## tetragonal Ca3LaSbTe3 [P42/mcm, no. 132]
r²SCAN results
net magnetic moment: 0.00 μB/atom

## trigonal BaMgSbH [P3m1, no. 156]
r2SCAN+rVV10 results
net magnetic moment: 0.00 μB/atom

## LuZnCCl [P-3m1]
r2SCAN+D4 results
net magnetic moment: 0.00 μB/atom

## tetragonal KMgH2F [P4/mmm, no. 123]
r2SCAN+rVV10 results
net magnetic moment: 0.00 μB/atom

## monoclinic CrVO(PO4) [C2/c, no. 15]
r²SCAN results
net magnetic moment: 0.00 μB/atom

## monoclinic Dy3Re2B10 [P2/m, no. 10]
GGA-PBE results
remark: 4f moments left out
net magnetic moment: 0.00 μB/atom

## RbIn4Br5 [R-3m]
r2SCAN+rVV10 results
net magnetic moment: 0.00 μB/atom

## hexagonal Ti6BeAs2 [P-62m, no. 189]
r²SCAN results
net magnetic moment: 0.00 μB/atom

## Ge23Si4 [Imma]
r2SCAN+rVV10 results
net magnetic moment: 0.00 μB/atom

## trigonal Co2AlSi2 [P-3m1, no. 164]
LDA results
net magnetic moment: 0.00 μB/atom

## Na2Mn3F12 [R-3]
r2SCAN+U results
remark: the magnetic order is undecided
net magnetic moment: 0.65 μB/atom

## BiGaO3 [Cm]
rev-vdW-DF2 results
net magnetic moment: 0.00 μB/atom

## tetragonal K2CdP2O7 [P-421m, no. 113]
r²SCAN results
net magnetic moment: 0.00 μB/atom

## trigonal Li2La2Ge2I3 [P-3m1, no. 164]
r2SCAN+rVV10 results
net magnetic moment: 0.00 μB/atom

## hexagonal LiBaBi [P63/mmc, no. 194]
HSE results
net magnetic moment: 0.00 μB/atom

## monoclinic NaMn2O4 [C2/m, no. 12]
GGA-PBE results
net magnetic moment: 0.71 μB/atom

## rhombohedral TaB2PO8 [R3, no. 146]
r²SCAN results
net magnetic moment: 0.00 μB/atom

## tetragonal Mg(BF4)I [P42/mbc, no. 135]
r²SCAN results
net magnetic moment: 0.00 μB/atom

## trigonal Na2ZrF6 (disodium hexafluorozirconate) [P-31m, no. 162]
r2SCAN0 results
net magnetic moment: 0.00 μB/atom

## Li2AgSn2 [I41/amd]
r²SCAN results
net magnetic moment: 0.00 μB/atom

## hexagonal ScRh3Ge2 [P6/mmm, no. 191]
r²SCAN results
net magnetic moment: 0.00 μB/atom

## hexagonal Pa5SnSb3 [P63/mcm, no. 193]
r2SCAN+rVV10 results
net magnetic moment: 0.00 μB/atom

## Co3Al [Fm-3m]
r²SCAN results
net magnetic moment: 1.22 μB/atom

## monoclinic Cs3Rb2ThP3 [C2/m, no. 12]
r2SCAN+rVV10 results
net magnetic moment: 0.00 μB/atom